r2SCAN run on monoclinic ScGa7N8 in Cm, #8 finished: longitudinal e_max = 0.92 C m⁻², maximum longitudinal piezoelectric coefficient d_33* = 4.0 pC/N, max. shear d coefficient = 5.5 pC/N, hydrostatic piezoelectric strain coefficient (magnitude) = 0.2 pC/N, largest longitudinal open-circuit electric field per unit uniaxial stress = 37.9 mV m/N, (k_t²)_max = 2.5 %
HSE06 + SOC run on trigonal CaSnTeO6 in P312, #149, holes (remark: The holes are so heavy that they may hop rather than move in bands, which the calculation assumes) finished: thermoelectric power at 300 K and a carrier density of 1e+18 cm⁻³ = 756 uV/K, thermoelectric power at 300 K and a carrier density of 1e+19 cm⁻³ = 558 uV/K, thermoelectric power at 300 K and a carrier density of 1e+20 cm⁻³ = 362 uV/K, thermoelectric power at 300 K and a carrier density of 1e+21 cm⁻³ = 182 uV/K
r2SCAN run on tetragonal RuRh4Pd in P4/mmm, #123 finished: position of the reflectivity dip = 390 nm, reflectance R(λ_dip) = 75 %
r2SCAN run on cubic ThRu4P12 in Im-3, #204, at a temperature of 600 K finished: wavenumber below which modes carry 50% of the heat in a polycrystal with 100 nm grains = 147 cm^-1, wavenumber below which modes carry 90% of the heat in a polycrystal with 100 nm grains = 267 cm^-1
HSE06 run on zircon-type hafnium orthosilicate, titanium substitutional on hafnium paired with a boron substitutional on silicon (remark: the host may rearrange around B_Si–Ti_Hf(+1)) finished: spin magnetic moment in the +1 charge state = 2 μ_B
r²SCAN+rVV10 run on rhombohedral YIn3Se4 in R-3m, #166 finished: mean vibrational frequency = 103 cm^-1, Debye temperature from the mean phonon frequency = 198 K, largest gap in the phonon spectrum = 0 cm^-1, zero-point energy (ZPE) = 19.2 meV per atom, c_V(298 K) = 0.260 J/g·K
r2SCAN run on tetragonal HgAl2S4 in I-4, #82, at a temperature of 300 K finished: 50% quantile of the κ_L-weighted phonon frequency distribution = 29 cm^-1, 90% quantile of the κ_L-weighted phonon frequency distribution = 131 cm^-1
r²SCAN+rVV10 run on Nb (110)/FeAl3Si2 (100) finished: interfacial work of separation = 3.79 J m-2, shortest interatomic distance across the interface = 2.56 Å, Φ(Nb) − Φ(FeAl3Si2) = -0.05 eV
r²SCAN + SOC run on Ag(C4H4N2)(NO2) in C2/c, electrons finished: (S²σ/τ)_max at T = 300 K = 5.8 ×10¹⁰ W/(m K² s), (S²σ/τ)_max at T = 600 K = 14 ×10¹⁰ W/(m K² s), (S²σ/τ)_max at T = 900 K = 18 ×10¹⁰ W/(m K² s)
r2SCAN run on hexagonal Pt2NbAl in P63/mmc, #194 finished: volume = 16.3 A^3/atom
r2SCAN run on PuWN3 in R3c finished: plasma frequency ω_p = 0.40 eV, Fermi-surface rms average of v_F = 1.47 ×10⁵ m/s, ρλ = 649 ×10⁻¹⁶ Ω m², minimum plasma energy ħω_p = 0.39 eV, highest plasma frequency ω_p in any direction = 0.41 eV, best-axis ρλ = 629 ×10⁻¹⁶ Ω m²
HSE06 run on alpha-tin(II) sulfide finished: lowest zone-center optical phonon frequency (negative if imaginary) = 38.13 cm^-1
WC run on cubic LiNbOsPb in F-43m, #216 finished: m_h* (harmonic average over directions) = 0.488 mₑ
PET-OMat-S (machine-learned potential) run on hexagonal MgPtGa in P63/mmc, #194 finished: E_f = -0.68 eV per atom
r2SCAN run on rhombohedral ScAu3Al7 in R-3c, #167 finished: absorptive part of the interband relative permittivity at 0.5 eV = 19, absorptive part of the interband relative permittivity at 0.75 eV = 23, absorptive part of the interband relative permittivity at 1 eV = 31, absorptive part of the interband relative permittivity at 1.25 eV = 29, absorptive part of the interband relative permittivity at 1.5 eV = 29, absorptive part of the interband relative permittivity at 2 eV = 27
HSE06 run on AgInSe2 (103) with an AgGaSe2 (103) overlayer (remark: not checked against measurements) finished: band offset VBM(AgGaSe2) − VBM(AgInSe2) = -0.01 eV, band offset CBM(AgGaSe2) − CBM(AgInSe2) = 0.50 eV
r2SCAN run on cubic Ir7Zn in Fm-3m, #225 finished: plasma frequency ω_p = 7.51 eV, Fermi-surface rms average of v_F = 6.12 ×10⁵ m/s, ρλ = 5.91 ×10⁻¹⁶ Ω m²
r²SCAN + SOC run on monoclinic C5H6O4Zn in P2/c, #13 finished: spin-orbit-induced spin splitting in the valence band = 0.00 meV, valence-band linear Rashba/Dresselhaus spin-splitting coefficient = 0.00 eV Å, conduction-band spin splitting Δ_c = 0.00 meV, CB spin-splitting coefficient α = 0.00 eV Å
r2SCAN run on double perovskite Ca2ScSbO6, at a temperature of 300 K finished: cubic anharmonic force as a percentage of the harmonic force at classical thermal displacements = 15, 4ph percentage of the scattering rate of heat-carrying modes = 9, percentage of lattice thermal conductivity from wave-like tunnelling = 8
r²SCAN+D3(BJ) run on orthorhombic Ga3AlP2As2 in Pmm2, #25 finished: calculated lowest direct band-gap energy E_dir = 1.738 eV
r2SCAN run on rhombohedral BaMg2(PO4)2 in R-3, #148, at a temperature of 600 K finished: wavenumber below which modes carry 50% of the heat in a polycrystal with 100 nm grains = 145 cm^-1, wavenumber below which modes carry 90% of the heat in a polycrystal with 100 nm grains = 464 cm^-1
PBEsol run on La2YMn4Sn4 in Immm (remark: not the ground state) finished: density of states within about 0.4 eV of the Fermi energy = 1.010 states/eV per atom, spin polarisation of the electronic states near the Fermi level = -40.80 %, max. atomic spin moment m_s = 3.316 μ_B
r²SCAN with HSE06 band edges run on tetragonal Hf3GeO8 in I-42m, #121, antimony substitutional on germanium finished: (+/-) level relative to the valence band maximum = 4.02 eV, (+/-) level's depth below the conduction band minimum = 2.37 eV
PBEsol run on orthorhombic Ru3CuAl6 in Amm2, #38 finished: volume = 13.5 A^3/atom